Computed values

* NaSc2Ti2VN6 (P-3m1), u: 7.3, j: 0.83, double counting: fixed, bands: r2scan, kelvin: 600: r²SCAN+DMFT at 600 K with U = 7.3 eV, J = 0.83 eV and a fixed double counting spectral weight on magnetic ions normalised to the total at the poorer edge of the DMFT energy gap, assigned 0 if there is no gap or a broad band sets it 0.00 %
* DyCu2In (Fm-3m): r2SCAN meta-GGA mass per unit volume 9.47 g/cc, ΔE vs. competing phases 30 meV per atom, N(E_F) 0.32 per eV per atom
* ScF3 (Pm-3m), -2% uniaxial strain along [110]: GW (G₀W₀@LDA) calculated electronic band gap 11.17 eV
* Au2Sn (I4/mmm): r2SCAN meta-GGA L* value 87, CIELAB a* 0.00, b* (CIELAB color) 3, C*_ab 3